Computed values

r2SCAN meta-GGA predicts that hexagonal Hf3CoPd2Al3 (P-62m, hexagonal) has an electrons per atom (filled shells, Al 3p) of 2.4 and a band centre from the Fermi level (filled shells, Al 3p) of -2.95 eV.
r2SCAN meta-GGA gives monoclinic Au4GeBi2 (P2_1/m, monoclinic) an electrons per atom (filled shells, Au 5d) of 9.7, a band centre from the Fermi level (filled shells, Au 5d) of -4.58 eV, an electrons per atom (filled shells, Ge 4s) of 1.7, a band centre from the Fermi level (filled shells, Ge 4s) of -8.54 eV, an electrons per atom (filled shells, Ge 4p) of 2.8 and a band centre from the Fermi level (filled shells, Ge 4p) of -3.53 eV.
r2SCAN+rVV10 gives monoclinic FrLi3Po2 (C2/m, monoclinic) an electrons per atom (filled shells, Po 6p) of 5.2 and a band centre from the valence band top (filled shells, Po 6p) of -1.17 eV.
r2SCAN+rVV10 predicts that monoclinic Na3TmI6 (C2, monoclinic) has an electrons per atom (filled shells, Tm 5d) of 1.8, an electrons per atom (filled shells, I 5p) of 5.5 and a band centre from the valence band top (filled shells, I 5p) of -1.17 eV.
r2SCAN meta-GGA predicts that Sc6In2O (Fm-3m) has an electrons per atom (filled shells, O 2p) of 5.0 and a band centre from the Fermi level (filled shells, O 2p) of -6.62 eV.
r2SCAN+rVV10 gives BaAgSn2Se6 (C2/c) an electrons per atom (filled shells, Sn 5p) of 2.0, an electrons per atom (filled shells, Se 4p) of 4.7 and a band centre from the Fermi level (filled shells, Se 4p) of -2.42 eV.
r2SCAN meta-GGA predicts that monoclinic YAu6Ga2 (C2/m, monoclinic) has an electrons per atom (filled shells, Y 4d) of 2.1, a band centre from the Fermi level (filled shells, Y 4d) of -3.24 eV, an electrons per atom (filled shells, Au 5d) of 9.7, a band centre from the Fermi level (filled shells, Au 5d) of -4.80 eV, an electrons per atom (filled shells, Ga 4s) of 1.3 and a band centre from the Fermi level (filled shells, Ga 4s) of -6.91 eV.
r2SCAN meta-GGA gives monoclinic Ta2NbPt8 (C2/m, monoclinic) an electrons per atom (filled shells, Ta 5d) of 3.8, a band centre from the Fermi level (filled shells, Ta 5d) of -3.85 eV, an electrons per atom (filled shells, Nb 4d) of 4.1, a band centre from the Fermi level (filled shells, Nb 4d) of -3.54 eV, an electrons per atom (filled shells, Pt 5d) of 8.9 and a band centre from the Fermi level (filled shells, Pt 5d) of -4.00 eV.
r2SCAN meta-GGA predicts that orthorhombic LaCoNi4 (Cmmm, orthorhombic) has an electrons per atom (filled shells, Ni 3d) of 8.8 and a band centre from the Fermi level (filled shells, Ni 3d) of -1.98 eV.
r2SCAN+rVV10 gives triclinic C28H34CuN4O6 (P-1, triclinic) an electrons per atom (filled shells, N 2p) of 3.3, a band centre from the valence band top (filled shells, N 2p) of -5.33 eV, an electrons per atom (filled shells, H 1s) of 0.6, a band centre from the valence band top (filled shells, H 1s) of -5.35 eV, an electrons per atom (filled shells, Cu 3d) of 9.3 and a band centre from the valence band top (filled shells, Cu 3d) of -2.04 eV.
r2SCAN meta-GGA gives monoclinic Sr2Zn2Sn (C2/m, monoclinic) an electrons per atom (filled shells, Zn 3d) of 10, a band centre from the Fermi level (filled shells, Zn 3d) of -7.38 eV, an electrons per atom (filled shells, Sn 5s) of 1.7, a band centre from the Fermi level (filled shells, Sn 5s) of -7.27 eV, an electrons per atom (filled shells, Sn 5p) of 4.2 and a band centre from the Fermi level (filled shells, Sn 5p) of -1.99 eV.
r2SCAN+rVV10 gives trigonal AuNb2Te4 (P3m1, trigonal) an electrons per atom (filled shells, Au 5d) of 9.7, a band centre from the Fermi level (filled shells, Au 5d) of -4.24 eV, an electrons per atom (filled shells, Nb 4d) of 4.4, a band centre from the Fermi level (filled shells, Nb 4d) of -2.17 eV, an electrons per atom (filled shells, Te 5s) of 1.7 and a band centre from the Fermi level (filled shells, Te 5s) of -11.51 eV.
r2SCAN meta-GGA predicts that tetragonal Mn2Fe4Al2C (P4/mmm, tetragonal) has an electrons per atom (filled shells, C 2p) of 3.5 and a band centre from the Fermi level (filled shells, C 2p) of -5.33 eV.
r2SCAN meta-GGA predicts that orthorhombic La2NiSn (Pnma, orthorhombic) has an electrons per atom (filled shells, Sn 5s) of 1.4, a band centre from the Fermi level (filled shells, Sn 5s) of -7.07 eV, an electrons per atom (filled shells, Sn 5p) of 3.1 and a band centre from the Fermi level (filled shells, Sn 5p) of -1.63 eV.
r2SCAN+rVV10 gives rhombohedral Ni2SbSe3 (R-3m, rhombohedral) an electrons per atom (filled shells, Ni 3d) of 8.7, a band centre from the Fermi level (filled shells, Ni 3d) of -2.78 eV, an electrons per atom (filled shells, Sb 5s) of 1.9, a band centre from the Fermi level (filled shells, Sb 5s) of -9.37 eV, an electrons per atom (filled shells, Sb 5p) of 3.1 and a band centre from the Fermi level (filled shells, Sb 5p) of -3.10 eV.
r2SCAN meta-GGA predicts that rhombohedral Lu(OH)3 (R-3, rhombohedral) has an electrons per atom (filled shells, H 1s) of 0.3 and a band centre from the valence band top (filled shells, H 1s) of -5.04 eV.
r2SCAN meta-GGA predicts that orthorhombic La3Rh4Sn4 (Immm, orthorhombic) has an electrons per atom (filled shells, La 5d) of 2.1, a band centre from the Fermi level (filled shells, La 5d) of -2.49 eV, an electrons per atom (filled shells, La 4f) of 0.2, a band centre from the Fermi level (filled shells, La 4f) of -1.70 eV, an electrons per atom (filled shells, Rh 4d) of 8.5 and a band centre from the Fermi level (filled shells, Rh 4d) of -2.26 eV.
r2SCAN meta-GGA gives tetragonal MnZnAl2 (I4/mmm, tetragonal) an electrons per atom (filled shells, Mn 3d) of 5.9, a band centre from the Fermi level (filled shells, Mn 3d) of -2.35 eV, an electrons per atom (filled shells, Zn 3d) of 9.9, a band centre from the Fermi level (filled shells, Zn 3d) of -7.78 eV, an electrons per atom (filled shells, Al 3p) of 2.7 and a band centre from the Fermi level (filled shells, Al 3p) of -3.97 eV.
r2SCAN meta-GGA predicts that orthorhombic La2RuSi3 (Fmmm, orthorhombic) has an electrons per atom (filled shells, Si 3p) of 2.9 and a band centre from the Fermi level (filled shells, Si 3p) of -3.01 eV.
r2SCAN meta-GGA gives tetragonal Y5Ir2Au (I4/mcm, tetragonal) an electrons per atom (filled shells, Y 4d) of 2.0, a band centre from the Fermi level (filled shells, Y 4d) of -2.19 eV, an electrons per atom (filled shells, Ir 5d) of 8.1, a band centre from the Fermi level (filled shells, Ir 5d) of -2.77 eV, an electrons per atom (filled shells, Au 5d) of 9.6 and a band centre from the Fermi level (filled shells, Au 5d) of -4.83 eV.
r2SCAN meta-GGA gives La2Ni2In3 (C2/m) an electrons per atom (filled shells, In 5s) of 1.1, a band centre from the Fermi level (filled shells, In 5s) of -5.89 eV, an electrons per atom (filled shells, In 5p) of 2.1 and a band centre from the Fermi level (filled shells, In 5p) of -2.64 eV.
r2SCAN meta-GGA gives Na3Sr2TcO6 (C2/m) an electrons per atom (filled shells, Tc 4d) of 4.6, a band centre from the valence band top (filled shells, Tc 4d) of -4.02 eV, an electrons per atom (filled shells, O 2p) of 5.2 and a band centre from the valence band top (filled shells, O 2p) of -2.93 eV.
r2SCAN meta-GGA predicts that monoclinic SnP2O7 (P2_1/c, monoclinic) has an electrons per atom (filled shells, O 2p) of 5.0 and a band centre from the valence band top (filled shells, O 2p) of -2.69 eV.
r2SCAN+U gives monoclinic Rb3PuBr7 (Cm, monoclinic) an electrons per atom (filled shells, Rb 4p) of 6.0, a band centre from the valence band top (filled shells, Rb 4p) of -9.68 eV, an electrons per atom (filled shells, Pu 6d) of 2.3, an electrons per atom (filled shells, Pu 5f) of 4.9, a band centre from the valence band top (filled shells, Pu 5f) of -2.07 eV and an electrons per atom (filled shells, Br 4p) of 5.5.
r2SCAN meta-GGA predicts that hexagonal V6Ge2P (P-62m, hexagonal) has an electrons per atom (filled shells, P 3p) of 3.7 and a band centre from the Fermi level (filled shells, P 3p) of -5.12 eV.
r2SCAN meta-GGA gives monoclinic Ba3EuIr2O9 (C2/c, monoclinic) an electrons per atom (filled shells, Ir 5d) of 6.5, a band centre from the Fermi level (filled shells, Ir 5d) of -4.33 eV, an electrons per atom (filled shells, O 2p) of 4.9 and a band centre from the Fermi level (filled shells, O 2p) of -3.58 eV.
r2SCAN+rVV10 predicts that monoclinic Ca6As2PI3 (C2/m, monoclinic) has an electrons per atom (filled shells, I 5p) of 5.7 and a band centre from the valence band top (filled shells, I 5p) of -3.69 eV.
r2SCAN meta-GGA gives monoclinic Sr3Ge2N2 (P2_1/m, monoclinic) an electrons per atom (filled shells, Ge 4s) of 1.5, a band centre from the Fermi level (filled shells, Ge 4s) of -7.95 eV, an electrons per atom (filled shells, Ge 4p) of 2.8, a band centre from the Fermi level (filled shells, Ge 4p) of -2.48 eV, an electrons per atom (filled shells, N 2p) of 4.6 and a band centre from the Fermi level (filled shells, N 2p) of -2.54 eV.
r2SCAN+rVV10 predicts that trigonal W(PO4)2 (P-3m1, trigonal) has an electrons per atom (filled shells, W 5d) of 3.1, a band centre from the valence band top (filled shells, W 5d) of -5.81 eV, an electrons per atom (filled shells, P 3p) of 1.1, a band centre from the valence band top (filled shells, P 3p) of -5.42 eV, an electrons per atom (filled shells, O 2p) of 4.9 and a band centre from the valence band top (filled shells, O 2p) of -3.26 eV.
r2SCAN+rVV10 gives C17H15BrF3NO3 (P21) an electrons per atom (filled shells, N 2p) of 1.9, a band centre from the valence band top (filled shells, N 2p) of -7.90 eV, an electrons per atom (filled shells, Br 4p) of 5.0, a band centre from the valence band top (filled shells, Br 4p) of -1.93 eV, an electrons per atom (filled shells, F 2p) of 5.2 and a band centre from the valence band top (filled shells, F 2p) of -5.87 eV.
r2SCAN meta-GGA gives orthorhombic LaIn5 (Immm, orthorhombic) an electrons per atom (filled shells, In 5p) of 1.8 and a band centre from the Fermi level (filled shells, In 5p) of -3.01 eV.
r2SCAN meta-GGA predicts that orthorhombic Fe3Ni3Al2 (Pmmm, orthorhombic) has an electrons per atom (filled shells, Fe 3d) of 6.7, a band centre from the Fermi level (filled shells, Fe 3d) of -3.00 eV, an electrons per atom (filled shells, Ni 3d) of 8.9, a band centre from the Fermi level (filled shells, Ni 3d) of -2.57 eV, an electrons per atom (filled shells, Al 3p) of 2.6 and a band centre from the Fermi level (filled shells, Al 3p) of -4.28 eV.